RuNi (P-3m1) | r²SCAN | ρλ perpendicular to the c-axis 5.922 10⁻¹⁶ Ω m² | c-axis resistivity scaling figure of merit (ρ_0λ) 5.204 10⁻¹⁶ Ω m²
YMgRh2Ge2 (P-3m1) | PBEsol | ρλ perpendicular to the c-axis 11.89 10⁻¹⁶ Ω m² | c-axis resistivity scaling figure of merit (ρ_0λ) 14.93 10⁻¹⁶ Ω m² | ν_H 0.290 | polycrystalline longitudinal sound velocity 5.057 km s⁻¹ | shear sound speed (polycrystalline) 2.749 km s⁻¹ | elastic-constant Debye temperature T_D 354.7 K
NbW3 (P4/mmm) | r²SCAN | ρλ perpendicular to the c-axis 8.954 10⁻¹⁶ Ω m² | c-axis resistivity scaling figure of merit (ρ_0λ) 8.961 10⁻¹⁶ Ω m²
MoRhCu2 (P4/mmm, #123), fixed TiRhCu2 cell | r²SCAN | ρλ perpendicular to the c-axis 5.439 10⁻¹⁶ Ω m² | c-axis resistivity scaling figure of merit (ρ_0λ) 9.990 10⁻¹⁶ Ω m²
WIr (I4_1/amd, #141) | r²SCAN | ρλ perpendicular to the c-axis 8.266 10⁻¹⁶ Ω m² | c-axis resistivity scaling figure of merit (ρ_0λ) 5.604 10⁻¹⁶ Ω m²
WAl (P63/mmc), on the lattice of TaAl | r²SCAN | ρλ perpendicular to the c-axis 9.779 10⁻¹⁶ Ω m² | c-axis resistivity scaling figure of merit (ρ_0λ) 6.877 10⁻¹⁶ Ω m²
VTa2 (P-3m1, #164) | PBEsol | ρλ perpendicular to the c-axis 5.535 10⁻¹⁶ Ω m² | c-axis resistivity scaling figure of merit (ρ_0λ) 4.745 10⁻¹⁶ Ω m²
NiCu2 (P-3m1, #164) | SG4 | ρλ perpendicular to the c-axis 6.348 10⁻¹⁶ Ω m² | c-axis resistivity scaling figure of merit (ρ_0λ) 9.739 10⁻¹⁶ Ω m²
V2CuC (R3m, #160), fixed V2RhC cell | r²SCAN | ρλ perpendicular to the c-axis 8.281 10⁻¹⁶ Ω m² | c-axis resistivity scaling figure of merit (ρ_0λ) 9.348 10⁻¹⁶ Ω m²
TaCu3Al2 (P4/mmm, #123) | PBEsol | ρλ perpendicular to the c-axis 9.781 10⁻¹⁶ Ω m² | c-axis resistivity scaling figure of merit (ρ_0λ) 23.54 10⁻¹⁶ Ω m² | ν_H 0.287 | polycrystalline longitudinal sound velocity 5.454 km s⁻¹ | shear sound speed (polycrystalline) 2.981 km s⁻¹ | elastic-constant Debye temperature T_D 417.5 K
MoNbAl2 (P4/mmm, #123) | r²SCAN | ρλ perpendicular to the c-axis 7.672 10⁻¹⁶ Ω m² | c-axis resistivity scaling figure of merit (ρ_0λ) 8.800 10⁻¹⁶ Ω m²
LaCuAs (P-6m2) | r²SCAN | ρλ perpendicular to the c-axis 17.18 10⁻¹⁶ Ω m² | c-axis resistivity scaling figure of merit (ρ_0λ) 18.87 10⁻¹⁶ Ω m²